Simulation summary

1. antiperovskite Mn₃PtN [Pm3̄m, cubic]: PBEsol (remark: not the ground state) volume of the conventional unit cell (5 atoms) 55.75 Å³, volume per atom 11.15 Å³
2. ZnGa₂SiN₄ [I4̄2m, tetragonal]: PBEsol cell volume 172.4 Å³, number of atoms in the cell 16
3. Ti₃V₂CrN₆ [C2/m, monoclinic]: SevenNet-0 (machine-learned potential) volume of the conventional unit cell 219.7 Å³, number of formula units Z 2
4. GaH₂F [P4/mmm, tetragonal]: PBEsol unit cell volume (Z = 1) 47.33 Å³
5. Ag₃SBr [R32, rhombohedral]: PBEsol volume of the unit cell (hexagonal axes) 327.8 Å³, number of formula units Z 3, volume per atom 21.85 Å³
6. Cs5H4F [C2/m]: r2SCAN cell volume (Z = 2) 620.6 Å³, volume per atom 31.03 Å³
7. La₂ScRhZn₂ [I4/mmm, tetragonal]: HISS+SOC unit cell volume 554.5 Å³, number of formula units Z 4, volume per atom 23.11 Å³
8. HoTl₂In₄ [Cmmm, orthorhombic]: r2SCAN unit cell volume 742.0 Å³, number of atoms in the cell 28
9. Sr₂AgAuGe₂ [P6̄m2, hexagonal]: PBE volume of the conventional unit cell (6 atoms) 157.6 Å³, volume per atom 26.27 Å³
10. wurtzite LiCl: PBE volume of the conventional unit cell 84.84 Å³, number of atoms in the cell 4
11. Zr2NiPt [Pmc21]: HSE06 cell volume (Z = 2) 142.7 Å³
12. TiTa2N3 [P-62m]: PBEsol unit cell volume (Z = 1) 61.62 Å³
13. Li2MnSiO4 [Pmn21]: r²SCAN+U volume of the unit cell 167.5 Å³, number of atoms in the cell 16
14. BiHf4S3 [P-6m2]: r2SCAN volume of the conventional unit cell 150.6 Å³, number of formula units Z 1
15. Cs₂KBP₂ [R3̄m, rhombohedral]: r²SCAN+rVV10 cell volume (hexagonal axes, 18 atoms) 580.5 Å³, volume per atom 32.25 Å³
16. LaAcN₂ [R3̄m, rhombohedral]: r²SCAN+rVV10 unit cell volume (hexagonal axes, Z = 3) 236.5 Å³